Compound  Space group  Functional  Remark  Result
fluorite-type Ga2Pt  -  r2SCAN  -  volume of the unit cell (Z = 4) 209.0 Å³; volume per atom 17.42 Å³
monoclinic AuPt3RbSn4  Cm, No. 8  r2SCAN  -  volume of the unit cell (Z = 2) 453.2 Å³; volume per atom 25.18 Å³
Ti6Mn3TlIn2  Cmmm  MACE-MPA-0 (machine-learned potential)  doubtful: it relaxed to a cell whose proportions differ from the given one's by over 8%  volume of the unit cell (Z = 2) 391.7 Å³
trigonal Mo2S2Se2Te2W  P3m1, No. 156  rVV10  -  volume of the unit cell (9 atoms) 203.2 Å³
monoclinic Al3Ni  C2/m, No. 12  PBE  -  volume of the unit cell 114.0 Å³; number of formula units Z 2; volume per atom 14.25 Å³
monoclinic AsAuS  Cm, No. 8  LDA  doubtful: it relaxed to a cell whose proportions differ from the given one's by over 8%  volume of the unit cell 225.9 Å³; number of formula units Z 4
Ho2O7V2 pyrochlore  -  r2SCAN+U  -  volume of the unit cell (Z = 8) 988.2 Å³
cubic Co3O12Ru4Sr  Im-3, No. 204  PBE+U  -  volume of the unit cell 429.2 Å³; number of atoms in the cell 40